LaCrSbO6 (Cc)
functional: r²SCAN+U
average spin moment per Cr atom including induced moments: 2 Bohr magnetons

Al4Cr2O9 (P-3c1), (01-11) surface, ending in half a plane of O over Al, half a plane of O and O, from the bulk band edges
functional: HSE
surface ionization potential (IP): 7.2 eV

MgCd2Se2S (Cmc21), (1 1 0)-oriented surface, outermost layer MgCdSeS, subsurface CdSe
functional: r²SCAN+rVV10
mean in-plane tensile surface stress: 0.1 N/m

Ni4ZnIn (C2/m)
functional: r²SCAN
unscreened Drude plasma energy: 5.01 eV
lowest of the three principal unscreened plasma energies: 4.81 eV
position of the lowest plasmon resonance: 13.63 eV
LSPR quality factor −ε′/ε″ (λ = 633 nm): 0.43
solar absorptance αs (opaque): 39 %
T_lum (film thickness 10 nm): 35 %